Computed values

[r2SCAN meta-GGA] tetragonal AgIn3Sb2Te2 (No. 115): conventional cell volume = 277.5 Å³, number of formula units Z = 1
[DFT (PBE)] cubic RbCaF3 (rubidium calcium fluoride) (No. 221): conventional cell volume = 92.00 Å³, number of atoms in the cell = 5
[r²SCAN+rVV10] antifluorite Ag2Te: conventional cell volume = 293.4 Å³, number of formula units Z = 4, volume per atom = 24.45 Å³
[HSE06 hybrid DFT] BaZn(BO3)F (P-6): conventional cell volume (7 atoms) = 95.90 Å³